{"compound": "hexagonal Rb3Bi", "system": "p-type transport", "method": "HSE06 + SOC", "Seebeck coefficient at 900 K (doping 1e+18 per cm³) [μV/K]": -76, "Seebeck coefficient at 900 K (doping 1e+19 per cm³) [μV/K]": -75, "Seebeck coefficient at 900 K (doping 1e+20 per cm³) [μV/K]": -53, "Seebeck coefficient at 900 K (doping 1e+21 per cm³) [μV/K]": 106}
{"compound": "Rh6Ir2Pt", "space_group": "C2/m", "method": "r2SCAN", "elastic constant (C11) [GPa]": 526, "elastic constant (C12) [GPa]": 216, "elastic constant (C13) [GPa]": 168, "elastic constant (C22) [GPa]": 482, "elastic constant (C23) [GPa]": 214, "elastic constant (C33) [GPa]": 516}